## monoclinic Ag2Ga2SeS3 in No. 5
HSE06 results
net moment per formula unit: 0.00 μB

## tetragonal HfMoN in No. 129
r2SCAN results
net moment per formula unit: 0.00 μB

## B2TeO6 in P-3
r2SCAN results
net moment per formula unit: 0.00 μB

## hexagonal VHI in No. 194
HSE06 results
remark: another spin order may be lower
net moment per formula unit: 3.0 μB

## tetragonal La2IrIn8 in No. 123
r2SCAN results
net moment per formula unit: 0.00 μB

## rhombohedral Cu2ZrBr6 in No. 148
vdW-DF-cx results
net moment per formula unit: 0.00 μB

## Hf3NbSi6As2 in C2/m
r2SCAN results
net moment per formula unit: 0.00 μB

## LuCuThS4 in P4122
r2SCAN results
net moment per formula unit: 0.00 μB

## monoclinic Li2CrI6 in No. 12
r2SCAN+rVV10 results
remark: the magnetic order is undecided
net moment per formula unit: 0.00 μB

## hexagonal NiCN2 in No. 187
LDA+U results
net moment per formula unit: 0.00 μB

## monoclinic MnBO3 in No. 15
r2SCAN results
net moment per formula unit: 0.00 μB

## rhombohedral Be3Sc2O3(BO3)2 in No. 146
r2SCAN results
net moment per formula unit: 0.00 μB

## orthorhombic TbSBr in No. 59
r2SCAN+D3(BJ) results
remark: not the ground state
net moment per formula unit: 6.0 μB

## monoclinic AgBi2Te4 in No. 12
r2SCAN+rVV10 results
net moment per formula unit: 0.00 μB

## cubic Cr2P in No. 225
LDA results
remark: another spin order may be lower
net moment per formula unit: 2.55 μB

## L10 Ni2FeGa in No. 139
r2SCAN results
net moment per formula unit: 4.17 μB

## tetragonal KNaTl2Te4 in No. 97
r2SCAN+rVV10 results
net moment per formula unit: 0.00 μB

## hexagonal YbNiAl in No. 189
r2SCAN results
net moment per formula unit: 0.00 μB

## monoclinic VPtS4 in No. 12
r2SCAN+D3(BJ) results
remark: another spin order may be lower
net moment per formula unit: 1.04 μB

## orthorhombic HfTiBi in No. 62
r2SCAN results
net moment per formula unit: 0.00 μB

## Ca3Mg4Si4 in Immm
r2SCAN results
net moment per formula unit: 0.00 μB

## orthorhombic KNaCr2F8 in No. 71
PBEsol results
remark: another spin order may be lower
net moment per formula unit: 6.0 μB

## cubic CsRb3Sn4I12 in No. 204
r2SCAN+rVV10 results
net moment per formula unit: 0.00 μB

## hexagonal RbAs4O6Br in No. 191
vdW-DF3-opt2 results
net moment per formula unit: 0.00 μB